First-principles data

1. triclinic Mo3S7 [P1, triclinic]: r2SCAN+rVV10 total magnetic moment per atom 0.00 μB/atom
2. tetragonal Ti4MoCu3 [P4/mmm, tetragonal], cell parameters taken from Ti4MoRu3: DFT (PBEsol) total magnetic moment per atom 0.20 μB/atom
3. orthoferrite TmFeO3: RPBE (remark: in its own antiferromagnetic order; 4f moments left out) total magnetic moment per atom 0.00 μB/atom
4. Ba2ScAs2 [Ibam]: r2SCAN+rVV10 total magnetic moment per atom 0.00 μB/atom
5. orthorhombic V4MoSn [Cmmm, orthorhombic]: r2SCAN meta-GGA total magnetic moment per atom 0.00 μB/atom
6. cubic Sr2YNbO6 [Fm-3m, cubic]: r2SCAN+rVV10 total magnetic moment per atom 0.00 μB/atom
7. TaMoCo4 [P-3m1]: r2SCAN meta-GGA total magnetic moment per atom 1.20 μB/atom
8. hexagonal Y6FeBi2 [P-62m, hexagonal]: r2SCAN+rVV10 total magnetic moment per atom 0.05 μB/atom